Calculated properties

Calculations on Pr₂SbO₂ [I4/mmm, no. 139] (wavelength: 555, thickness: 200) with GGA-PBEsol yield a colour coordinate a* of 0.00, a b* of -18, a chroma of 18, a flat-surface solar absorptance of 54 %, a visible light transmission (VLT) at 200 nm film thickness of 47 % and a photon-energy span of the hyperbolic band of 1.55 eV.